Computed values

We ran r2SCAN+U on CoMnAsO$_6$ in #15 and found that its rms displacement along one axis at 0 K (Co) is 0.038 Å, its rms displacement along one axis at 0 K (Mn) is 0.034 Å, its rms displacement along one axis at 0 K (As) is 0.032 Å and its rms displacement along one axis at 0 K (O) is 0.050 Å.
We ran r2SCAN+rVV10 on NbS$_2$Cl$_2$ in #12 and found that its rms displacement along one axis at 0 K (Nb) is 0.035 Å, its rms displacement along one axis at 0 K (S) is 0.053 Å and its rms displacement along one axis at 0 K (Cl) is 0.053 Å.